First-principles data

When Cu3 F12 Na4 Tl1 (Im-3) is calculated with r²SCAN+U, the plasma energy is 0.18 eV, the root mean square (RMS) electron velocity on the Fermi surface is 0.12 ×10⁵ m/s, the ρ0λ product is 183 ×10⁻¹⁶ Ω m² and the transport spin polarisation is 100 %. When Ga8 In1 Zn2 (Cm) is calculated with r2SCAN, the plasma energy is 5.58 eV, the root mean square (RMS) electron velocity on the Fermi surface is 8.66 ×10⁵ m/s, the ρ0λ product is 14.8 ×10⁻¹⁶ Ω m², the lowest plasma frequency ωp is 4.98 eV, the largest principal plasma frequency is 6.12 eV and the product of resistivity and electron mean free path along the most favourable axis is 13.0 ×10⁻¹⁶ Ω m².